r2SCAN gives Cu2InSeS2 (Cc) an elastic constant C$_{46}$ of -9.4 GPa.